| Crystal | Symmetry | Method | Result |
|---|---|---|---|
| Ba3PtSb2 | Pnma | r2SCAN, harmonic, at constant volume | C_V(298 K) from r2SCAN harmonic phonons 147.6 J/(mol K) |
| zirconium copper arsenide ZrCuAs2 | I4/mmm | r2SCAN | energy above the ground-state hull 106 meV atom⁻¹; cohesive energy per atom 4.45 eV atom⁻¹; DOS at E_F 0.32 per eV per atom; unenhanced Sommerfeld coefficient γ 3.04 mJ/(mol K²); crystal density 7.44 g/cm³ |
| Sr-Mg-Zn compound Sr3MgZn2 | P4/mmm | r2SCAN | energy above the ground-state hull 39 meV atom⁻¹; cohesive energy per atom 1.80 eV atom⁻¹; DOS at E_F 0.71 per eV per atom; unenhanced Sommerfeld coefficient γ 10.08 mJ/(mol K²); crystal density 3.65 g/cm³ |
| Co-Pd-Ni compound Co3PdNi | Cmcm | PBEsol+DMFT | electronic specific heat coefficient 89.00 mJ/(mol K²) |
| Ni-Ir-Cu compound Ni6IrCu2 | C2/m | r2SCAN | energy above the ground-state hull 119 meV atom⁻¹; cohesive energy per atom 4.64 eV atom⁻¹; DOS at E_F 1.09 per eV per atom; unenhanced Sommerfeld coefficient γ 23.13 mJ/(mol K²); crystal density 10.84 g/cm³; heat of formation with spin-orbit effects included 0.110 eV atom⁻¹ |
| Ca-Sc-Mg compound CaScMg | P4/nmm | r2SCAN | energy above the ground-state hull 49 meV atom⁻¹; cohesive energy per atom 2.62 eV atom⁻¹; DOS at E_F 0.59 per eV per atom; unenhanced Sommerfeld coefficient γ 4.20 mJ/(mol K²); crystal density 2.06 g/cm³ |
| Cu2InSeS2 | Cc | r2SCAN | energy above the ground-state hull 3 meV atom⁻¹; cohesive energy per atom 3.61 eV atom⁻¹; DOS at E_F 0.51 per eV per atom; unenhanced Sommerfeld coefficient γ 7.20 mJ/(mol K²); crystal density 5.11 g/cm³ |
| bismuth ruthenium oxide BiRuO4 | Pc | r2SCAN | phonon entropy S_ph(50 K) 13.8 J/(mol K); phonon entropy S_ph(100 K) 39.6 J/(mol K); phonon entropy S_ph(200 K) 91.8 J/(mol K); phonon entropy S_ph(298 K) 135.0 J/(mol K); phonon entropy S_ph(600 K) 226.8 J/(mol K); phonon entropy S_ph(1000 K) 300.6 J/(mol K) |
| Ca-Sc-Pt-Ga compound CaScPt2Ga4 | Amm2 | r2SCAN | energy above the ground-state hull 21 meV atom⁻¹; cohesive energy per atom 4.49 eV atom⁻¹; DOS at E_F 0.42 per eV per atom; unenhanced Sommerfeld coefficient γ 8.00 mJ/(mol K²); crystal density 8.82 g/cm³; heat of formation with spin-orbit effects included -0.874 eV atom⁻¹ |
| PbFeP2O7 | P2_1/c | r2SCAN+U | constant-volume heat capacity at 50 K 43 J/(mol K); constant-volume heat capacity at 100 K 89 J/(mol K); constant-volume heat capacity at 200 K 148 J/(mol K); constant-volume heat capacity at 298 K 186 J/(mol K); constant-volume heat capacity at 600 K 239 J/(mol K); constant-volume heat capacity at 1000 K 260 J/(mol K) |
| Sr-Ni compound SrNi3 | R-3m | r2SCAN | energy above the ground-state hull 27 meV atom⁻¹; cohesive energy per atom 3.94 eV atom⁻¹; DOS at E_F 0.91 per eV per atom; unenhanced Sommerfeld coefficient γ 8.60 mJ/(mol K²); crystal density 6.07 g/cm³ |
| MnAu4Zn7 | P-1 | r2SCAN | energy above the ground-state hull 41 meV atom⁻¹; cohesive energy per atom 2.44 eV atom⁻¹; DOS at E_F 0.27 per eV per atom; unenhanced Sommerfeld coefficient γ 7.6 mJ/(mol K²); crystal density 11.76 g/cm³; heat of formation with spin-orbit effects included -0.185 eV atom⁻¹ |